DFT results

Crystal; Space group; Theory; Unit cell volume (hexagonal axes) [Å³]; Number of atoms in the cell; Volume per atom [Å³]
hafnium indium nitride (Hf2In2N); R-3m; MACE-MPA-0 (machine-learned potential); 277.6; 15; 18.51